First-principles data

ErFeO<sub>3</sub> orthoferrite was studied in B3LYP (remark: in its own antiferromagnetic order; 4f moments left out), where its net moment equals 0.00 μB/formula unit.
Within DFT (r2SCAN), monoclinic Sr<sub>7</sub>Al<sub>12</sub>HfO<sub>24</sub>Se<sub>2</sub> (Cm) is found to have a net moment of 0.00 μB/formula unit.
Within DFT (r2SCAN), monoclinic TlMn<sub>3</sub>VO<sub>6</sub> (Cm) is found to have a net moment of 0.00 μB/formula unit.
Within r2SCAN+rVV10, rhombohedral TlAg<sub>2</sub>IO<sub>6</sub> (R-3) is found to have a net moment of 0.00 μB/formula unit.
ScIn5O4 (P-3) was studied in DFT (r2SCAN), where its net moment equals 0.00 μB/formula unit.
Within SCAN, rhombohedral MnBiSbTe<sub>4</sub> (R3m) (remark: another spin order may be lower) is found to have a net moment of 5.00 μB/formula unit.
trigonal NiAuSn<sub>2</sub> (P-3m1) was studied in DFT (LDA), where its net moment equals 0.00 μB/formula unit.
monoclinic Pb<sub>2</sub>MnMoO<sub>6</sub> (C2/m) was studied in PBE+U, where its net moment equals 0.00 μB/formula unit.
Within DFT (r2SCAN), monoclinic Fe<sub>2</sub>RuNi<sub>2</sub>Cu (C2) (remark: another spin order may be lower) is found to have a net moment of 6.67 μB/formula unit.
Within rVV10, URh2Pb2 (I4/mmm) is found to have a net moment of 0.00 μB/formula unit.
RhCo2Al3 (P4/mmm) was studied in hybrid DFT (HSE06) (remark: other calculations of this phase find no net moment), where its net moment equals 1.01 μB/formula unit.
AuCu3-type LaTl<sub>3</sub> was studied in DFT (r2SCAN), where its net moment equals 0.00 μB/formula unit.
Within PBEsol+SOC, tetragonal Sc<sub>3</sub>NiIn<sub>2</sub> (P4/mmm) is found to have a net moment of 0.34 μB/formula unit.
Within r2SCAN+U+rVV10, MgAu2O4 (I41/amd) is found to have a net moment of 0.00 μB/formula unit.
Within HSEsol, tetragonal Ba<sub>5</sub>Bi<sub>2</sub>O<sub>2</sub> (P4/mmm) is found to have a net moment of 0.00 μB/formula unit.
orthorhombic NbSiO<sub>4</sub> (Pmmn) was studied in DFT (r2SCAN), where its net moment equals 0.00 μB/formula unit.
Within DFT (r2SCAN), rhombohedral Ti<sub>2</sub>InC (R-3m) is found to have a net moment of 0.00 μB/formula unit.
cubic NaAu<sub>3</sub>VTe<sub>4</sub> (P-43m) was studied in DFT (r2SCAN) (remark: another spin order may be lower), where its net moment equals 1.00 μB/formula unit.
Within DFT (r2SCAN), tetragonal sodium chloride (I4/mmm) is found to have a net moment of 0.00 μB/formula unit.
Within DFT (r2SCAN), monoclinic Sr<sub>3</sub>WP<sub>4</sub> (P2<sub>1</sub>/c) is found to have a net moment of 0.00 μB/formula unit.
Within DFT (r2SCAN), tetragonal CuCrTeO<sub>6</sub> (P4<sub>2</sub>nm) is found to have a net moment of 1.00 μB/formula unit.
monoclinic potassium nickel trichloride (C2/m) was studied in DFT (LDA) (remark: another spin order may be lower), where its net moment equals 2.0 μB/formula unit.
Within DFT (r2SCAN), Sr3IrO6 (Fm-3m) (remark: another spin order may be lower) is found to have a net moment of 3.00 μB/formula unit.
Within r2SCAN+rVV10, tetragonal LiZn<sub>2</sub>AlSe<sub>4</sub> (I-42m) is found to have a net moment of 0.00 μB/formula unit.
Within DFT (r2SCAN), trigonal Os<sub>2</sub>FeAl (P-3m1) is found to have a net moment of 0.00 μB/formula unit.
Within DFT (PBEsol), orthorhombic LaRhIn<sub>2</sub> (Cmcm) is found to have a net moment of 0.00 μB/formula unit.
Within r2SCAN+rVV10, triclinic Ba<sub>2</sub>Ni<sub>5</sub>O<sub>10</sub>Br<sub>2</sub> (P-1) (remark: the magnetic order is undecided) is found to have a net moment of 0.00 μB/formula unit.
hexagonal MoRu<sub>4</sub>Co (P-6m2) was studied in vdW-DF2 (remark: another spin order may be lower), where its net moment equals 1.31 μB/formula unit.
Within DFT (r2SCAN), rhombohedral Zr<sub>2</sub>H<sub>3</sub>S<sub>2</sub> (R3m) is found to have a net moment of 0.00 μB/formula unit.
Within PBEsol+SOC, tetragonal EuCo<sub>4</sub>As<sub>3</sub> (P4/mmm) (remark: another spin order may be lower) is found to have a net moment of 6.89 μB/formula unit.
rhombohedral MgZrN<sub>2</sub> (R-3m) was studied in DFT (r2SCAN), where its net moment equals 0.00 μB/formula unit.
monoclinic V<sub>2</sub>RuIrO<sub>8</sub> (P2/m) was studied in BLYP (remark: another spin order may be lower), where its net moment equals 1.05 μB/formula unit.